We ran HSE06 on a substitutional Na impurity at the Hf site in Hf4ZrN4 (space group I4/m) (sublattice concentration 1/16) and found that its density of states N(E) averaged over approximately E_F ± 0.4 eV is 0.285 states/eV per atom. When Hf substituting for Zr in ZrTi3Au4 (space group P4mm) (1 in 4) is calculated with HSEsol, the density of states N(E) averaged over approximately E_F ± 0.4 eV is 0.388 states/eV per atom. We ran PBEsol on Rh substituting for Ir in Ir2CoGa4 (space group R-3m) (1 in 8) and found that its density of states N(E) averaged over approximately E_F ± 0.4 eV is 0.563 states/eV per atom. We ran PBEsol on Ni substituting for Ir in YTiNbIr2 (space group I-4m2) (1 in 10) and found that its density of states N(E) averaged over approximately E_F ± 0.4 eV is 0.690 states/eV per atom. When AlBNSb (space group P3m1) (at 2 GPa) is calculated with LDA, the density of states N(E) averaged over approximately E_F ± 0.4 eV is 0.157 states/eV per atom. When La6In2Al (space group P31m) is calculated with r2SCAN, the density of states N(E) averaged over approximately E_F ± 0.4 eV is 1.198 states/eV per atom. When a substitutional As impurity at the Ge site in Ca3IrIn3Ge2 (space group P31m) (sublattice concentration 1/6) is calculated with HSE06, the density of states N(E) averaged over approximately E_F ± 0.4 eV is 0.417 states/eV per atom. We ran HSE06 on Zr4CN3 (space group P-1) and found that its density of states N(E) averaged over approximately E_F ± 0.4 eV is 0.245 states/eV per atom. We ran r2SCAN on Pt9LiAg2 (space group P-3m1) ((0001) biaxial strain, ε = +1.6%) and found that its density of states N(E) averaged over approximately E_F ± 0.4 eV is 0.755 states/eV per atom, its strain energy per atom is 7.397 meV per atom and its average in-plane stress (σ_xx + σ_yy)/2 (tensile > 0) is 4.801 GPa. When MoNb5N6 (space group P-6m2) is calculated with r²SCAN+SOC, the density of states N(E) averaged over approximately E_F ± 0.4 eV is 0.262 states/eV per atom. We ran PBEsol on a neutral N vacancy in Zr4N (space group Pm-3m) (40 atoms per supercell) and found that its density of states N(E) averaged over approximately E_F ± 0.4 eV is 0.885 states/eV per atom. We ran HSE06 on a substitutional vanadium impurity at the Ta site (17-fold site) in Ta5Si3N (space group P6_3/mcm) (x_V = 5%) and found that its density of states N(E) averaged over approximately E_F ± 0.4 eV is 0.286 states/eV per atom. When Mg4La2RhAg (space group Amm2) is calculated with HSE06, the density of states N(E) averaged over approximately E_F ± 0.4 eV is 0.480 states/eV per atom. We ran OFR2 on a neutral W vacancy in WIr7 (space group Fm-3m) (32 atoms per supercell) and found that its density of states N(E) averaged over approximately E_F ± 0.4 eV is 0.809 states/eV per atom. When Sr2Zr2Sb2OF2 (space group I4/mmm) is calculated with r²SCAN+SOC, the density of states N(E) averaged over approximately E_F ± 0.4 eV is 0.270 states/eV per atom. We ran r²SCAN+SOC on a neutral Rh self-interstitial in La2Rh4AuAs3 (space group P-4m2) (30 atoms per supercell) (remark: doubtful: the average over energy may be far from the value at the Fermi level itself, and can even change the other way) and found that its density of states N(E) averaged over approximately E_F ± 0.4 eV is 0.530 states/eV per atom. When Zr10Cu4InGa (space group Cmmm) (P = 5 GPa) is calculated with PBEsol, the density of states N(E) averaged over approximately E_F ± 0.4 eV is 0.809 states/eV per atom. We ran r²SCAN-L on LaCu4Ga6 (space group P-6m2) and found that its density of states N(E) averaged over approximately E_F ± 0.4 eV is 0.324 states/eV per atom. We ran vdW-DF on a substitutional In impurity at the Ir site in Cu3Au-type TiIr3 (sublattice concentration 1/24) and found that its density of states N(E) averaged over approximately E_F ± 0.4 eV is 0.701 states/eV per atom. When La3Hg3Sb4 (space group I-43d) is calculated with r2SCAN, the density of states N(E) averaged over approximately E_F ± 0.4 eV is 0.530 states/eV per atom. When Ca2IrRhAg (space group Cm) is calculated with SCAN+rVV10, the density of states N(E) averaged over approximately E_F ± 0.4 eV is 0.583 states/eV per atom and the mixing energy relative to Ca2Rh2Ag and Ca2Ir2Ag in the Immm structure is 16.62 meV per atom. When V4ReCu3As4 (space group I4mm) is calculated with PBEsol, the density of states N(E) averaged over approximately E_F ± 0.4 eV is 0.551 states/eV per atom, the modulus of rigidity (Hill average) is 31.64 GPa, the VRH-averaged elastic modulus E is 88.97 GPa, the ω_max(Γ) of the simulation cell is 328.1 cm^-1, the Poisson's ratio (Voigt–Reuss–Hill average) is 0.406 and the aggregate compressional wave velocity V_P is 4.812 km/s. We ran rSCAN on BiNi2F9 (space group P321) and found that its density of states N(E) averaged over approximately E_F ± 0.4 eV is 0.194 states/eV per atom, its spin polarization near the Fermi level is 65.51 % and its maximum site-projected spin moment is 1.030 μ_B. We ran r2SCAN on Yb2Au3Sn2 (space group C2/m) (remark: doubtful: the average over energy may be far from the value at the Fermi level itself, and can even change the other way) and found that its density of states N(E) averaged over approximately E_F ± 0.4 eV is 3.837 states/eV per atom.